Computed values

r²SCAN predicts that the Er2Mg2Ru (001) surface (I4/mmm) (top layer Er, then Ru) has a work function of 3.02 eV.
HSE06 predicts that In3GaN4 (Cm) has an atomic volume of 14.4 Å3/atom.
r²SCAN predicts that Y5Co5Ga (Cmcm) has a crystallographic density D_x of 6.16 g/cm^3, a decomposition energy ΔE_d (compound minus competing phases) of 51 meV per atom, an E_coh of 4.47 eV/atom and a DOS(E_F) of 0.61 per eV per atom.
HSE06 predicts that Be2O(NO3)2 (Pa-3) has a computed band gap of 3.26 eV.
r²SCAN+rVV10 with HSE06 band edges predicts that P4mm PbTiO3(100) on P21/c ZnAs2(100) has a valence band offset of PbTiO3 with respect to ZnAs2 of -2.01 eV and a conduction band offset of PbTiO3 with respect to ZnAs2 of -0.03 eV.
r²SCAN predicts that Co6NiRh (Amm2) has an atomic volume of 11.3 Å3/atom.
r²SCAN gives Ag2Nb4O11 (R-3c) (remark: has imaginary modes) a high-frequency relative permittivity of 6.51, a refractive index n of 2.55, a n_max − n_min of 0.142, a reflectance in the transparent region below the gap of 0.191, a high-frequency polarizability α_∞ of 31.9 Å³ per formula unit and a max. polar LO freq. of 861 cm^-1.
r²SCAN predicts that Ba3Bi2ZnO9 (P-3m1) has a B_0 of 120 GPa.